Ba2MgNbO6 (Fm-3m) | r2SCAN | degree of current spin polarization (negative when minority-spin dominated) -100 % | minimum directional plasma frequency 1.79 eV | highest Drude plasma frequency along any direction 1.79 eV | ρλ figure of merit 30.6 10⁻¹⁶ Ω m² | resistivity–mean free path product along the most favorable axis 30.6 10⁻¹⁶ Ω m² | resistivity–mean free path product along the least favorable axis 30.6 10⁻¹⁶ Ω m²